Computed values

compound & symmetry & functional & formation energy [eV per atom] \\
\hline
As6 Lu4 Pt7 & Im-3m, #229 & r2SCAN meta-GGA & -0.85 \\
N1 Si1 U3 & Pm-3m, #221 & r2SCAN meta-GGA & -0.55 \\